Crystal	Space group	Method	Volume of the unit cell (20 atoms) [Å³]	Volume per atom [Å³]
NaAlGe₃	Pnma	HSE06+D3	408.0	20.40